Simulation summary

Te₂Se (P6₃/mmc, hexagonal); r²SCAN+rVV10; Drude plasma frequency 1.22 eV; RMS Fermi velocity 4.45 ×10⁵ m/s; resistivity–mean free path product (ρλ) 164 ×10⁻¹⁶ Ω m²; ħω_p,min 1.11 eV; plasma frequency along the direction where it is highest 1.41 eV; ρλ along the most favorable axis 125 ×10⁻¹⁶ Ω m²